Computed values

HoNi2Si3 (I4/mmm) by DFT (r2SCAN) => calculated density 6.84 g/cm^3, energy relative to competing phases 37 meV atom⁻¹, D(E_F) 0.43 per eV per atom
CaMnO3 (Pnma) by DFT (r2SCAN) => calculated density 4.64 g/cm^3, energy relative to competing phases 5 meV atom⁻¹, cohesive energy 5.39 eV atom⁻¹
Ge22Se78 glass (at.%) by r²SCAN+rVV10 (remark: a learned potential made the glass) => mass density (ρ) 4.19 g/cm^3
LaRh2Si2 (I4/mmm) by DFT (r2SCAN) => calculated density 7.56 g/cm^3, energy relative to competing phases -61 meV atom⁻¹, cohesive energy 5.95 eV atom⁻¹, D(E_F) 0.50 per eV per atom
Al2HfTe5 (C2/m) by r²SCAN+rVV10 => calculated density 5.61 g/cm^3, energy relative to competing phases 23 meV atom⁻¹, cohesive energy 4.01 eV atom⁻¹, D(E_F) 0.10 per eV per atom
SiO2–BaO glass (62 mol% SiO2, 38 mol% BaO) by r²SCAN+rVV10 (remark: a learned potential made the glass) => mass density (ρ) 3.84 g/cm^3
Zr2S2SeTe (P3m1) by r²SCAN+D3(BJ) => calculated density 4.950 g/cm^3, average distance from each atom to its closest neighbor 2.660 Å, lattice parameter a 3.763 Å, length of lattice vector c 12.39 Å, ⟨d_NN⟩ (Zr site, 6-fold coordination) 2.680 Å
BaMn2Fe4O11 (P63/mmc) by r²SCAN+U => calculated density 5.60 g/cm^3, energy relative to competing phases 51 meV atom⁻¹
Ti4As5 (I4/m) by DFT (r2SCAN) => calculated density 5.612 g/cm^3, average distance from each atom to its closest neighbor 2.549 Å, lattice parameter a 8.072 Å, length of lattice vector c 5.142 Å, mean first-shell distance ⟨R⟩ for the As site 2.573 Å
Li2PdGa (F-43m) by r²SCAN+rVV10 => calculated density 5.78 g/cm^3, energy relative to competing phases -22 meV atom⁻¹, cohesive energy 3.20 eV atom⁻¹, D(E_F) 0.34 per eV per atom
Mg3Ni2O4(O2) (C2/m) by DFT (r2SCAN) => calculated density 4.61 g/cm^3, energy relative to competing phases 197 meV atom⁻¹, cohesive energy 4.80 eV atom⁻¹
orthorhombic Cr2B by DFT (r2SCAN) => calculated density 6.74 g/cm^3; vs lab value: density = 6.58 g/cm³ (orthorhombic)